DFT results

Crystal & Space group & Method & ε2^inter(3 eV) & ε2^inter(5 eV) \\
\hline
tetragonal MoRh6Zn & #123 & r2SCAN meta-GGA & 23 & 6.0 \\